First-principles data

- monoclinic HfTi2PdNi3As4 (space group Pm): GGA-PBEsol cell volume 167.4 Å³, number of atoms in the cell 11, volume per atom 15.22 Å³
- trigonal HfTi4Se10 (space group P-3m1): PBE+D3(BJ) unit cell volume 317.8 Å³, number of formula units Z 1
- orthorhombic AgHg2InSe4 (space group Ama2): r²SCAN cell volume 923.6 Å³, number of formula units Z 4
- rhombohedral Fe6Co (space group R-3m): MEAM (force field) conventional cell volume (hexagonal axes) 245.0 Å³, number of formula units Z 3